DFT results

Calculations on In4SnGeSe8 (R3m) with r2SCAN+rVV10 yield a Poisson's ratio of 0.45, a calculated density of 5.54 g cm⁻³ and a bulk modulus −V(∂P/∂V) of 46.6 GPa.